GGA-PBEsol gives HfTi₃Ge₂C₆ (#156) (remark: doubtful) a mean electronic relative permittivity of 16.62, a mean lattice thermal conductivity at 300 K of 40.04 W/(m K), a lattice thermal conductivity across the c axis at 300 K of 56.47 W/(m K), a lattice thermal conductivity along the c axis at 300 K of 7.168 W/(m K), a mean lattice thermal conductivity at 300 K with a single isotope of each element of 48.05 W/(m K) and a long-wavelength refractive index (mean over directions) of 4.077.